formula	symmetry	theory	result
monoclinic CNa2NiO7S	#11	r2SCAN+U	mean Bader basin volume (Na) 8.7 Å³; mean Bader basin volume (Ni) 9.4 Å³; mean Bader basin volume (C) 3.4 Å³; mean Bader basin volume (S) 3.5 Å³; mean Bader basin volume (O) 16.1 Å³
orthorhombic MnO4Te	#65	r2SCAN+U	mean Bader basin volume (Mn) 9.3 Å³; mean Bader basin volume (Te) 9.6 Å³; mean Bader basin volume (O) 13.2 Å³
monoclinic GeLuRbSe3	#11	r2SCAN+rVV10	mean Bader basin volume (Rb) 28.0 Å³; mean Bader basin volume (Lu) 14.3 Å³; mean Bader basin volume (Ge) 19.2 Å³; mean Bader basin volume (Se) 36.4 Å³
Li2Sr3	P42/mnm	r2SCAN	mean Bader basin volume (Li) 5.4 Å³; mean Bader basin volume (Sr) 40.6 Å³
orthorhombic Ca4CuGa3	#25	r2SCAN	mean Bader basin volume (Ca) 16.3 Å³; mean Bader basin volume (Cu) 32.2 Å³; mean Bader basin volume (Ga) 35.8 Å³
MnFe5Pt6	Cmmm	r2SCAN	mean Bader basin volume (Mn) 9.9 Å³; mean Bader basin volume (Fe) 10.0 Å³; mean Bader basin volume (Pt) 18.1 Å³
Fe2VS4	Cm	r2SCAN	mean Bader basin volume (Fe) 9.9 Å³; mean Bader basin volume (V) 9.5 Å³; mean Bader basin volume (S) 21.6 Å³
trigonal CaP2Zn2	#164	r2SCAN	mean Bader basin volume (Ca) 13.4 Å³; mean Bader basin volume (Zn) 13.9 Å³; mean Bader basin volume (P) 26.9 Å³
K4NaF6	R-3c	r2SCAN	mean Bader basin volume (K) 19.0 Å³; mean Bader basin volume (Na) 7.5 Å³; mean Bader basin volume (F) 16.8 Å³
AcPdSi3	I4mm	r2SCAN	mean Bader basin volume (Ac) 23.2 Å³; mean Bader basin volume (Pd) 20.6 Å³; mean Bader basin volume (Si) 17.6 Å³
monoclinic Ca2IrO6Sc	#12	r2SCAN	mean Bader basin volume (Ca) 11.9 Å³; mean Bader basin volume (Sc) 8.1 Å³; mean Bader basin volume (Ir) 11.0 Å³; mean Bader basin volume (O) 12.8 Å³
trigonal ordered Hf0.75Zr0.25V2	#156	r2SCAN	mean Bader basin volume (Hf) 16.9 Å³; mean Bader basin volume (Zr) 16.3 Å³; mean Bader basin volume (V) 16.7 Å³